Simulation summary

Crystal  Symmetry  System  Method  Remark  Result
As₄Ca₃Ge₂  P2₁/c  -  r2SCAN with spin–orbit coupling  -  spin splitting ΔEVB 0.00 meV; spin-splitting coefficient αVB 0.00 eV Å; energy separation of the spin-split conduction bands 0.00 meV; SOC-induced spin-splitting parameter α (conduction band) 0.00 eV Å
C₁₂H₁₁IN₂O  P1̄  -  r2SCAN with spin–orbit coupling  -  electronic band gap at the r2SCAN+SOC level 3.18 eV
CdZnSi2As4  I-4  holes  r2SCAN with spin–orbit coupling  -  maximum power factor divided by relaxation time at 300 K 11 ×10¹⁰ W/(m K² s); maximum power factor divided by relaxation time at 600 K 38 ×10¹⁰ W/(m K² s); maximum power factor divided by relaxation time at 900 K 66 ×10¹⁰ W/(m K² s)
wolframite-type ScTaO4  P2/c  interstitial Ta  r2SCAN with HSE06 band edges  -  trap level Et − Ev (-/2-) 5.24 eV; trap depth Ec − Et (-/2-) 0.57 eV; trap level Et − Ev (2-/3-) 5.35 eV; trap depth Ec − Et (2-/3-) 0.45 eV
Sc2CO  R-3m  -  DFT-r2SCAN  -  bulk modulus B0 174 GPa
B₂BaO₆Zr  R3̄  point defect Al_Zr  r2SCAN with HSE06 band edges  further charges may be stable  zero-phonon line for electron capture in charge state 0 4.47 eV; reorganisation energy λ for electron capture by a centre of charge 0 1.37 eV; mean phonon energy ħω for electron capture at q = 0 87 meV; classical electron capture barrier ΔEb (initial charge 0) 1.75 eV; PL peak position for radiative electron capture by the 0 charge state 3.10 eV; emission linewidth at 300 K for electron capture by the 0 charge state 0.84 eV
InSc₅  Cm  -  DFT-r2SCAN  -  formation energy -0.2 eV/atom
D03 Ta₃W  Fm3̄m  dilute limit of Se doping  DFT-r2SCAN  it replaces Ta  solution energy E_sol at solute saturation 1.82 eV; solute misfit volume -1.4 Å³ per solute atom; vacancy–solute binding energy at the most strongly binding neighbor site 0.66 eV
GaPuZn  Imma  -  DFT-PBEsol  -  average DOS within approximately ±0.4 eV of the Fermi level 1.601 states/eV per atom; spin polarization around the Fermi energy 71.75 %; largest local magnetic moment (spin contribution) 5.162 μB; ΔE_mix vs. Fd3̄m PuZn₂ and Fd3̄m PuGa₂ -32.58 meV atom⁻¹
Nb2BN  Cmcm  -  DFT-r2SCAN  -  shear modulus μ 188 GPa; Young's modulus 467 GPa
CsGeTaS5  P-1  (011) surface  DFT-r2SCAN  on (011), next to Cs, S and Ta  r2SCAN activation energy for H₂ dissociation from the gas phase 1.734 eV; H₂ dissociation TS energy (r2SCAN) 1.73 eV
CaCl₆RbV  P312  neutral point defect Clᵢ, cell size N_atoms = 27  TM  -  theoretical maximum bandgap in the neighbourhood of the Fermi energy 0.655 eV; theoretical energy separation between the highest filled and lowest empty states 0.019 eV
Na₂O₂Pd  Cmc2₁  -  DFT-r2SCAN  without LO-TO splitting  highest Γ-point phonon frequency 544 cm-1
C₃CsMnN₃  Fm3̄m  ε_[111] = -2.25%, uniaxial  PET-OMat-S (machine-learned potential)  -  elastic strain energy 0.734 meV atom⁻¹; uniaxial stress σ (positive in tension) -0.703 GPa
BiS₂Sc  P1  -  r2SCAN and r2SCAN+rVV10  -  ε(0) 21
Fe2RuPt9  P4/mmm  -  DFT-r2SCAN  -  D(EF) 0.78 per eV per atom
Hf₂O₇Te  P2₁/c  -  DFT-r2SCAN  -  shear modulus μ 69 GPa; Young's modulus 177 GPa
BiO₆TeY  P3̄1c  -  DFT-r2SCAN  -  r2SCAN band gap without spin-orbit coupling 2.67 eV
MgAs2O6  P-31m  holes  HSE06 with spin–orbit coupling  -  maximum power factor divided by relaxation time at 300 K 28 ×10¹⁰ W/(m K² s); maximum power factor divided by relaxation time at 600 K 40 ×10¹⁰ W/(m K² s); maximum power factor divided by relaxation time at 900 K 46 ×10¹⁰ W/(m K² s)
interface of Hg₀.₃₁₂₅Zn₀.₁₈₇₅Mg₀.₅S₀.₄₃₇₅Se₀.₃₁₂₅Te₀.₂₅ with indium phosphide, coherently strained to (110)-oriented InP  -  -  HSE06 with spin–orbit coupling  -  ΔEv (Hg₀.₃₁₂₅Zn₀.₁₈₇₅Mg₀.₅S₀.₄₃₇₅Se₀.₃₁₂₅Te₀.₂₅ relative to InP) -0.332 eV; theoretical Eg(Hg₀.₃₁₂₅Zn₀.₁₈₇₅Mg₀.₅S₀.₄₃₇₅Se₀.₃₁₂₅Te₀.₂₅) 1.727 eV; theoretical Eg(InP) 1.384 eV
YAc(AsO4)2  I-4  -  r2SCAN shifted to the HSE06 gap  -  threshold energy for direct absorption of 1 per micrometer 5.98 eV; theoretical onset energy in excess of the band gap Eg 0.11 eV; threshold energy for direct absorption of 10 per micrometer 6.60 eV; α at 589 nm (direct transitions only) 0.00 per μm; ideal solar cell efficiency for a 0.5 μm thick absorber with direct absorption only 0.0 %
CaScSi2  Amm2  -  DFT-r2SCAN  -  V/N 21 Å^3/atom
amorphous Al62Hf26Ba12 oxide  -  -  r2SCAN+rVV10  a learned potential made the glass  volumetric mass density 5.341 g/cm3; Young's modulus 118.745 GPa; average cation coordination 5.392; mean bond length ⟨d⟩ 2.072 Å; E_form -3.386 eV/atom
B₂S₃  Cc  -  DFT-r2SCAN  -  stiffness coefficient c44 78.4 GPa; stiffness coefficient c55 76.9 GPa; stiffness coefficient c66 67.5 GPa; stiffness coefficient c15 -9.3 GPa; stiffness coefficient c25 -4.0 GPa; stiffness coefficient c35 -13.4 GPa
ZrTiN2  R-3m  -  DFT-r2SCAN  -  formation energy -1.9 eV/atom
B₂H₈LiRb  Cmc2₁  -  DFT-HSE06  -  electronic contribution to the dielectric constant 2.42; index of refraction (n) 1.55; double refraction 0.022; below-gap reflectance 0.047; clamped-ion polarisability 9.59 Å³ per formula unit
Ti6C3N2  C2/m  -  DFT-r2SCAN  -  u_rms(N) along a at 298 K 0.059 Å; RMS atomic displacement (N, b axis, 298 K) 0.059 Å; root-mean-square displacement of nitrogen along the c axis at 298 K 0.055 Å
Pb₂SeTe  R3̄m  -1.5% (0001) biaxial strain  DFT-r2SCAN  -  lowest optical-branch frequency at the BZ center (negative for an imaginary mode) 18.43 cm-1
BiCuS₄Zr  Imma  -  DFT-r2SCAN  -  1D u_rms(Bi) at 298 K 0.103 Å; 1D u_rms(Cu) at 298 K 0.126 Å; 1D u_rms(Zr) at 298 K 0.092 Å; 1D u_rms(S) at 298 K 0.092 Å
Ge₂Rh₂Y  P4/nmm  -  DFT-r2SCAN  -  ωp 4.32 eV; Fermi velocity vF (rms) 4.82 ×10⁵ m/s; figure of merit ρ0λ 13.7 ×10⁻¹⁶ Ω m²; lowest Drude plasma frequency 3.22 eV; maximum plasma frequency 4.77 eV; resistivity scaling figure of merit ρλ for the best axis 11.5 ×10⁻¹⁶ Ω m²
FO₂V  P1  -  DFT-r2SCAN  -  avg. Bader vol. (V) 6.5 Å³; avg. Bader vol. (O) 14.4 Å³; avg. Bader vol. (F) 13.2 Å³
SnTe₄Zn₂  P4̄2m  evaluated at temperature T = 300 K  r2SCAN+rVV10  -  Λ_median of heat-carrying phonons 65 nm; median heat-carrier speed 1.6 km s⁻¹; κ-weighted median phonon relaxation time 37 ps